r²SCAN predicts that Pt₄Mn₃Fe (I4/mmm) (remark: not the ground state) has a unit cell volume (Z = 2) of 236.7 Å³.